DFT results

Within r²SCAN, Zr3TiMn8 (P3m1, trigonal) is found to have an electric field gradient V_zz at Ti of -0.82 ×10²¹ V/m², a η_Q(Ti) of 0.99, a Ti quadrupolar coupling constant C_Q (absolute value) of 4.92 MHz and a maximum titanium nuclear quadrupole resonance (NQR) frequency of 0.944 MHz.
NaTlO2 (R-3m, rhombohedral) was studied in r²SCAN, where its electric field gradient V_zz at Na equals -0.04 ×10²¹ V/m², its η_Q(Na) equals 0.00, its Na quadrupolar coupling constant C_Q (absolute value) equals 0.102 MHz, its maximum sodium nuclear quadrupole resonance (NQR) frequency equals 0.051 MHz, its electric field gradient V_zz at Tl equals 7.46 ×10²¹ V/m² and its η_Q(Tl) equals 0.00.
Within r²SCAN+U, NaCrVF6 (P-31c, trigonal) is found to have an electric field gradient V_zz at F of -6.93 ×10²¹ V/m² and a η_Q(F) of 0.97.
BaCuIn2 (Cmcm, orthorhombic) was studied in r²SCAN, where its electric field gradient V_zz at Ba equals 9.49 ×10²¹ V/m², its η_Q(Ba) equals 0.62, its Ba quadrupolar coupling constant C_Q (absolute value) equals 54.2 MHz, its maximum barium nuclear quadrupole resonance (NQR) frequency equals 28.8 MHz, its electric field gradient V_zz at Cu equals 1.80 ×10²¹ V/m² and its η_Q(Cu) equals 0.59.
Within r²SCAN, TiVMoZn (P4mm, tetragonal) is found to have an electric field gradient V_zz at Zn of -3.38 ×10²¹ V/m², a η_Q(Zn) of 0.00, a Zn quadrupolar coupling constant C_Q (absolute value) of 9.97 MHz and a maximum zinc nuclear quadrupole resonance (NQR) frequency of 2.99 MHz.
Within r²SCAN, Fr2Be3S4 (Ibam, orthorhombic) is found to have an electric field gradient V_zz at Fr of -22.8 ×10²¹ V/m², a η_Q(Fr) of 0.11, an electric field gradient V_zz at S of 3.47 ×10²¹ V/m², a η_Q(S) of 0.73, a S quadrupolar coupling constant C_Q (absolute value) of 5.82 MHz and a maximum sulfur nuclear quadrupole resonance (NQR) frequency of 3.16 MHz.
Within r²SCAN+rVV10, Tl3La2PuTe6 (C2/m, monoclinic) is found to have an electric field gradient V_zz at La of 1.47 ×10²¹ V/m², a η_Q(La) of 0.06, a La quadrupolar coupling constant C_Q (absolute value) of 7.34 MHz and a maximum lanthanum nuclear quadrupole resonance (NQR) frequency of 1.57 MHz.
BaSr2IrO5 (Immm) was studied in r²SCAN, where its electric field gradient V_zz at Ba equals 12.7 ×10²¹ V/m², its η_Q(Ba) equals 0.08, its Ba quadrupolar coupling constant C_Q (absolute value) equals 72.3 MHz, its maximum barium nuclear quadrupole resonance (NQR) frequency equals 36.2 MHz, its electric field gradient V_zz at Sr equals -3.88 ×10²¹ V/m² and its η_Q(Sr) equals 0.63.
Within r²SCAN+rVV10, K4SnCl6 (R-3c) is found to have an electric field gradient V_zz at Sn of -0.70 ×10²¹ V/m², a η_Q(Sn) of 0.00, an electric field gradient V_zz at Cl of 4.32 ×10²¹ V/m², a η_Q(Cl) of 0.30, a Cl quadrupolar coupling constant C_Q (absolute value) of 8.54 MHz and a maximum chlorine nuclear quadrupole resonance (NQR) frequency of 4.33 MHz.
Within r²SCAN, MgZr5In3 (P63/mcm, hexagonal) is found to have an electric field gradient V_zz at Mg of -0.31 ×10²¹ V/m², a η_Q(Mg) of 0.00, a Mg quadrupolar coupling constant C_Q (absolute value) of 1.47 MHz, a maximum magnesium nuclear quadrupole resonance (NQR) frequency of 0.442 MHz, an electric field gradient V_zz at In of -5.96 ×10²¹ V/m² and a η_Q(In) of 0.75.
Within r²SCAN, Gd2USe5 (Pnma) is found to have an electric field gradient V_zz at Gd of 7.24 ×10²¹ V/m², a η_Q(Gd) of 0.90, a Gd quadrupolar coupling constant C_Q (absolute value) of 222 MHz and a maximum gadolinium nuclear quadrupole resonance (NQR) frequency of 125 MHz.
DyNiGa2 (Cmcm) was studied in r²SCAN, where its electric field gradient V_zz at Ni equals 3.30 ×10²¹ V/m², its η_Q(Ni) equals 0.59, its Ni quadrupolar coupling constant C_Q (absolute value) equals 12.9 MHz, its maximum nickel nuclear quadrupole resonance (NQR) frequency equals 6.83 MHz, its electric field gradient V_zz at Ga equals 6.52 ×10²¹ V/m² and its η_Q(Ga) equals 0.09.
Within r²SCAN+rVV10, TlAg2AlSe4 (I-4, tetragonal) is found to have an electric field gradient V_zz at Se of 16.6 ×10²¹ V/m² and a η_Q(Se) of 0.83.
Within r²SCAN, NaCuUS3 (Cmcm, orthorhombic) is found to have an electric field gradient V_zz at Na of -0.27 ×10²¹ V/m², a η_Q(Na) of 0.93, a Na quadrupolar coupling constant C_Q (absolute value) of 0.676 MHz, a maximum sodium nuclear quadrupole resonance (NQR) frequency of 0.384 MHz, an electric field gradient V_zz at Cu of 0.58 ×10²¹ V/m² and a η_Q(Cu) of 0.13.
Within r²SCAN+U, Mn2ZrNbO8 (Cmmm, orthorhombic) is found to have an electric field gradient V_zz at Mn of 4.38 ×10²¹ V/m², a η_Q(Mn) of 0.67, a Mn quadrupolar coupling constant C_Q (absolute value) of 35.0 MHz, a maximum manganese nuclear quadrupole resonance (NQR) frequency of 9.77 MHz, an electric field gradient V_zz at Zr of -5.24 ×10²¹ V/m² and a η_Q(Zr) of 0.81.
HfTa2P (Cmcm, orthorhombic) was studied in r²SCAN, where its electric field gradient V_zz at Hf equals 12.7 ×10²¹ V/m², its η_Q(Hf) equals 0.75, its Hf quadrupolar coupling constant C_Q (absolute value) equals 1034 MHz, its maximum hafnium nuclear quadrupole resonance (NQR) frequency equals 208 MHz, its electric field gradient V_zz at Ta equals -15.0 ×10²¹ V/m² and its η_Q(Ta) equals 0.86.
Within r²SCAN+U, RbNa2TiF6 (Pnnm) is found to have an electric field gradient V_zz at Rb of -11.0 ×10²¹ V/m², a η_Q(Rb) of 0.30, a Rb quadrupolar coupling constant C_Q (absolute value) of 35.5 MHz, a maximum rubidium nuclear quadrupole resonance (NQR) frequency of 18.0 MHz, an electric field gradient V_zz at Na of -1.04 ×10²¹ V/m² and a η_Q(Na) of 0.89.
Within r²SCAN, pyrite-type GeN2 is found to have an electric field gradient V_zz at Ge of 0.084 ×10²¹ V/m², a η_Q(Ge) of 0.00, a Ge quadrupolar coupling constant C_Q (absolute value) of 0.399 MHz, a maximum germanium nuclear quadrupole resonance (NQR) frequency of 0.066 MHz, an electric field gradient V_zz at N of 8.42 ×10²¹ V/m² and a η_Q(N) of 0.00.
K2Sn3Br8 (C2/m, monoclinic) was studied in r²SCAN+rVV10, where its electric field gradient V_zz at K equals -0.82 ×10²¹ V/m², its η_Q(K) equals 0.04, its K quadrupolar coupling constant C_Q (absolute value) equals 1.19 MHz and its maximum potassium nuclear quadrupole resonance (NQR) frequency equals 0.595 MHz.
Within r²SCAN, Sc2MoPt9 (P4/mmm, tetragonal) is found to have an electric field gradient V_zz at Sc of 0.21 ×10²¹ V/m², a η_Q(Sc) of 0.00, a Sc quadrupolar coupling constant C_Q (absolute value) of 1.13 MHz and a maximum scandium nuclear quadrupole resonance (NQR) frequency of 0.242 MHz.
CsHgScCl6 (P312) was studied in r²SCAN+rVV10, where its electric field gradient V_zz at Cs equals -5.69 ×10²¹ V/m², its η_Q(Cs) equals 0.00, its Cs quadrupolar coupling constant C_Q (absolute value) equals 0.472 MHz, its maximum cesium nuclear quadrupole resonance (NQR) frequency equals 0.101 MHz, its electric field gradient V_zz at Sc equals -0.42 ×10²¹ V/m² and its η_Q(Sc) equals 0.00.
Pb(H2SO4)(HSO4)2 (P-1, triclinic) was studied in r²SCAN+rVV10, where its electric field gradient V_zz at Pb equals -4.68 ×10²¹ V/m² and its η_Q(Pb) equals 0.60.
Within r²SCAN+rVV10, Fr2AgBi (Cmcm, orthorhombic) is found to have an electric field gradient V_zz at Fr of -11.0 ×10²¹ V/m², a η_Q(Fr) of 0.21, an electric field gradient V_zz at Ag of -18.9 ×10²¹ V/m², a η_Q(Ag) of 0.07, an electric field gradient V_zz at Bi of -22.8 ×10²¹ V/m² and a η_Q(Bi) of 0.75.
Within r²SCAN, Ba2Mg4Sn3Bi (P-4m2, tetragonal) is found to have an electric field gradient V_zz at Ba of 3.70 ×10²¹ V/m², a η_Q(Ba) of 0.52, a Ba quadrupolar coupling constant C_Q (absolute value) of 21.1 MHz, a maximum barium nuclear quadrupole resonance (NQR) frequency of 11.0 MHz, an electric field gradient V_zz at Bi of -53.3 ×10²¹ V/m² and a η_Q(Bi) of 0.00.
CaMnIrSi2 (I-4m2, tetragonal) was studied in r²SCAN, where its electric field gradient V_zz at Si equals 1.31 ×10²¹ V/m² and its η_Q(Si) equals 0.87.
Within r²SCAN+U, Ca2Cr(PO4)2·2H2O (P-1) is found to have an electric field gradient V_zz at Ca of -1.69 ×10²¹ V/m², a η_Q(Ca) of 0.88, a Ca quadrupolar coupling constant C_Q (absolute value) of 1.66 MHz, a maximum calcium nuclear quadrupole resonance (NQR) frequency of 0.327 MHz, an electric field gradient V_zz at Cr of -4.11 ×10²¹ V/m² and a η_Q(Cr) of 0.16.
La2PtCuSn4 (Amm2, orthorhombic) was studied in r²SCAN, where its electric field gradient V_zz at Cu equals 0.85 ×10²¹ V/m², its Cu quadrupolar coupling constant C_Q (absolute value) equals 4.54 MHz and its maximum copper nuclear quadrupole resonance (NQR) frequency equals 2.27 MHz.
Within r²SCAN, CaYCo4Ge4 (P4/mmm, tetragonal) is found to have an electric field gradient V_zz at Ca of -1.29 ×10²¹ V/m², a η_Q(Ca) of 0.00, a Ca quadrupolar coupling constant C_Q (absolute value) of 1.28 MHz, a maximum calcium nuclear quadrupole resonance (NQR) frequency of 0.274 MHz, an electric field gradient V_zz at Y of -2.40 ×10²¹ V/m² and a η_Q(Y) of 0.00.
Within r²SCAN, MgPdSn2 (Cmcm, orthorhombic) is found to have an electric field gradient V_zz at Mg of -1.52 ×10²¹ V/m², a η_Q(Mg) of 0.99, a Mg quadrupolar coupling constant C_Q (absolute value) of 7.31 MHz, a maximum magnesium nuclear quadrupole resonance (NQR) frequency of 1.94 MHz, an electric field gradient V_zz at Pd of -1.11 ×10²¹ V/m² and a η_Q(Pd) of 0.68.
Within r²SCAN, Zr4CoAl (P4/mcc, tetragonal) is found to have an electric field gradient V_zz at Zr of 7.90 ×10²¹ V/m², a η_Q(Zr) of 0.44, a Zr quadrupolar coupling constant C_Q (absolute value) of 33.6 MHz, a maximum zirconium nuclear quadrupole resonance (NQR) frequency of 9.74 MHz, an electric field gradient V_zz at Co of -2.98 ×10²¹ V/m² and a η_Q(Co) of 0.00.
Within r²SCAN, LaNi4Sb2 (P42/mnm, tetragonal) is found to have an electric field gradient V_zz at La of 4.19 ×10²¹ V/m², a η_Q(La) of 0.75, a La quadrupolar coupling constant C_Q (absolute value) of 20.9 MHz, a maximum lanthanum nuclear quadrupole resonance (NQR) frequency of 4.20 MHz, an electric field gradient V_zz at Ni of -2.13 ×10²¹ V/m² and a η_Q(Ni) of 0.42.
AgBiCdF6 (P-6, hexagonal) was studied in r²SCAN, where its electric field gradient V_zz at Ag equals 8.85 ×10²¹ V/m², its η_Q(Ag) equals 0.00, its electric field gradient V_zz at Bi equals -1.69 ×10²¹ V/m², its η_Q(Bi) equals 0.00, its Bi quadrupolar coupling constant C_Q (absolute value) equals 17.2 MHz and its maximum bismuth nuclear quadrupole resonance (NQR) frequency equals 2.87 MHz.